Calculated properties

orthorhombic Cu2BaO2 (space group Fmmm); DFT (r2SCAN); cell volume V: 297.2 Å³; number of atoms in the cell: 20
tetragonal AlHfSc (space group P4/nmm); DFT (r2SCAN); volume of the conventional unit cell (6 atoms): 132.1 Å³
tetragonal Be2CuNb2 (space group P4/mbm); DFT (r2SCAN); unit cell volume (Z = 2): 128.4 Å³
fluorite-type nickel disilicide; GAM; unit cell volume (Z = 4): 151.1 Å³
tetragonal PbCa4O5 (space group I4); SevenNet-0 (machine-learned potential); conventional cell volume: 301.5 Å³; number of atoms in the cell: 20
orthorhombic platinum monosilicide (space group Pmmn); DFT (PBEsol); unit cell volume (Z = 2): 58.15 Å³
Sc2O2Se (space group I4/mmm); SevenNet-0 (machine-learned potential); volume of the conventional unit cell: 149.8 Å³; number of formula units Z: 2; volume per atom: 14.98 Å³
cubic ThC12 (space group Fm-3m); PET-OMat-S (machine-learned potential); unit cell volume: 397.1 Å³; number of formula units Z: 4; volume per atom: 7.637 Å³